DFT results

compound, symmetry, theory, unit cell volume [Å³], number of formula units Z
In3Al5P4As4, "P1, #1", r2SCAN, 375.9, 1